r2SCAN run on Ba5Ru2O10 in P6_3/mmc, hexagonal finished: net magnetic moment μ = 0.00 Bohr magnetons per atom
r2SCAN+U run on Ce3WO6Cl3 in P6_3/m, hexagonal finished: enthalpy of formation = -3.17 eV per atom
HSE06 run on zinc-blende ZnSe in F-43m, Cl on Se's site next to N on Se's site (remark: shallow levels aren't counted) finished: only thermodynamically stable charge state = 0 e
PET-OMat-S (machine-learned potential) run on WC-type ZrSe in P-6m2, hexagonal finished: atomic volume = 20.2 A^3/atom
r2SCAN run on Y2MgGa9 in P4/mmm finished: volume-normalized absorption cross section of a small nanosphere in water (400–700 nm) = 7.7 μm²/μm³, volume-normalized absorption cross section of a small nanosphere in water (700–1350 nm) = 2.3 μm²/μm³
r2SCAN run on CaMgCu2Ga2 in P-3m1, trigonal (remark: metallic, and in good metals electrons carry most of the heat) finished: K/G = 1.59, v_l = 4.96 km s⁻¹, shear-wave speed c_s = 2.90 km s⁻¹, Debye sound velocity v_D = 3.22 km s⁻¹, θ_D = 365 K, minimum phonon thermal conductivity = 0.87 W m⁻¹ K⁻¹
r2SCAN run on Pd2Pt2Sn in C2/m, monoclinic finished: elastic constant C46 = -2.4 GPa
HSE06 run on FeSn2O2Cl2 in C2/m, monoclinic finished: size of the largest magnetic moment inside any iron atomic sphere = 3.38 μB
r2SCAN run on Ag4Cu6F19 in I23, cubic finished: E_hull = 42 meV atom⁻¹, cohesion energy = 3.38 eV per atom, mass density = 5.12 g/cc
r2SCAN run on La3NbO7 in Pnma, orthorhombic finished: elastic constant C11 = 224 GPa, elastic constant C12 = 114 GPa, elastic constant C13 = 57.4 GPa, elastic constant C22 = 244 GPa, elastic constant C23 = 81.3 GPa, elastic constant C33 = 118 GPa
r2SCAN run on Ni4Pt5Ag in P4/mmm, tetragonal finished: imaginary part of the dielectric constant due to interband transitions at 3 eV = 11, imaginary part of the dielectric constant due to interband transitions at 5 eV = 5.1
r2SCAN with HSE06 band edges run on Zn3BeS4 in I-42m, tetragonal, substitutional Ni impurity at the Zn site (Ni_Zn), site 2a at 0 0 0 finished: unpaired-electron count n_unp at a net charge of +1 = 3, unpaired-electron count n_unp at a net charge of 0 = 2, unpaired-electron count n_unp at a net charge of -1 = 1